First-principles data

Q: What does PBEsol give for Sr₄Mg₂BiAsSb₂ (Pm) (lattice parameters set to Ba₄Mg₂BiAsSb₂ values)?
A: The lowest zone-centre optic mode frequency (negative when imaginary) is 39.80 cm^-1.

Task: estimate the PET-OMAD-S (machine-learned potential) result for ZrGe (Cmcm).
Answer: lowest zone-centre optic mode frequency (negative when imaginary) 104.4 cm^-1